First-principles data

Crystal, Space group, Functional, Result
C₆H₈Ag₅N₃O₁₁S₂, "C2/m, monoclinic", r2SCAN+rVV10, N 2p orbital occupancy per atom 3.5; DOS-weighted average of E − E_VBM over occupied N 2p states -6.74 eV; H 1s orbital occupancy per atom 0.5; DOS-weighted average of E − E_VBM over occupied H 1s states -7.18 eV; S 3p orbital occupancy per atom 1.3; DOS-weighted average of E − E_VBM over occupied S 3p states -7.66 eV
Al₂BiTe₄, "P4/nnc, tetragonal", r2SCAN+rVV10, Bi 6s orbital occupancy per atom 2.0; DOS-weighted average of E − E_VBM over occupied Bi 6s states -10.43 eV; Bi 6p orbital occupancy per atom 2.7; DOS-weighted average of E − E_VBM over occupied Bi 6p states -2.55 eV; Al 3p orbital occupancy per atom 1.8; Te 5s orbital occupancy per atom 1.7